According to DFT-r2SCAN, the (0001) surface of La3SnO6 [R-3] (ending in half a plane of Sn over 3 O) has an empty surface state depth below EC of 0.25 eV and a mean tensile surface stress (τ11 + τ22)/2 of 1.2 N/m.
At the DFT-r2SCAN level, a (01-1)-oriented BaRh2(P2O7)2 surface [P-1, triclinic] (terminated by O (out of RhO), with Rh (out of RhO) and O beneath) shows an empty surface state depth below EC of 1.32 eV and a mean tensile surface stress (τ11 + τ22)/2 of 1.3 N/m.
At the DFT-r2SCAN level, a (101)-oriented BaMg2F6 surface [P4/mmm, tetragonal] (terminated by half a layer of F, with F and MgF beneath) shows an empty surface state depth below EC of 0.63 eV and a mean tensile surface stress (τ11 + τ22)/2 of 0.2 N/m.
According to r²SCAN+U, a (001)-oriented SrV4O9 surface [P4/n, tetragonal] (Sr-terminated, with 4 O and 4 V beneath) has an empty surface state depth below EC of 0.36 eV and a mean tensile surface stress (τ11 + τ22)/2 of 0.1 N/m.
According to r²SCAN+rVV10, a (001)-oriented C2H8Br3CuNO surface [P-1, triclinic] (Br-terminated, with H and Cu beneath) has an empty surface state depth below EC of 0.15 eV and a mean tensile surface stress (τ11 + τ22)/2 of 0.1 N/m.